DFT results

| crystal | space group | functional | remark | result |
|---|---|---|---|---|
| nickel rhodium fluoride (NiRh2F9) | P321 | DFT-r2SCAN | - | unit cell volume 149.4 Å³; number of atoms in the cell 12 |
| CsBrF6 | R-3m | DFT-r2SCAN | - | cell volume (hexagonal axes, Z = 3) 442.0 Å³ |
| InGaO3 | R3c | DFT-PBE | - | cell volume V (hexagonal axes) 350.1 Å³; number of atoms in the cell 30 |
| MgPd3Pt2 | P-3m1 | EAM (force field) | - | cell volume (6 atoms) 95.87 Å³ |
| strontium manganese oxide (Sr2MnO3) | C2/m | DFT-HSE06 | - | unit cell volume 176.5 Å³; number of atoms in the cell 12 |
| Sr2GaMnO5F | Pmmm | DFT-PBEsol | not the ground state | unit cell volume 113.2 Å³; number of formula units Z 1; volume per atom 11.32 Å³ |
| iron palladium nitride (Fe3PdN) | Pm-3m | DFT-r2SCAN | - | unit cell volume 57.00 Å³; number of formula units Z 1 |
| C16H12N2S2 | P2_1/m | r2SCAN+rVV10 | - | volume of the unit cell (64 atoms) 618.9 Å³ |
| Heusler YAu2In | Fm-3m | DFT (LDA) | - | volume of the conventional unit cell (Z = 4) 316.6 Å³ |
| CuSO4·5H2O | P-1 | DFT-PBE | - | unit cell volume 387.7 Å³; number of formula units Z 2; volume per atom 9.230 Å³ |
| beryllium manganese oxide (BeMnO2) | Pna2_1 | r2SCAN+U | - | unit cell volume 152.8 Å³; number of formula units Z 4 |
| CTe2 | Pbcn | r2SCAN+D3(BJ) | - | volume of the unit cell 419.3 Å³; number of formula units Z 4; volume per atom 34.94 Å³ |